Computed values

Compound & Symmetry & Theory & Energy above the convex hull [meV per atom] & Atomization energy per atom [eV atom⁻¹] & D(E$_{F}$) [per eV per atom] & Bare electronic specific heat coefficient γ [mJ/(mol K²)] & Density [g/cm³] \\
\hline
orthorhombic V$_{13}$Mo$_{3}$ intermetallic & Amm2 & DFT (r2SCAN) & 19 & 4.90 & 1.35 & 50.9 & 7.22 \\